a-(TiO2)0.83(Al2O3)0.117(Nb2O5)0.053; r2SCAN+rVV10 (remark: a learned potential made the glass); specific mass: 3.92 g/cm³
TiV3O8 in Pm; HISS; computed gap between the highest occupied and lowest unoccupied levels: 3.555 eV; largest atomic spin magnetic moment: 0.822 μB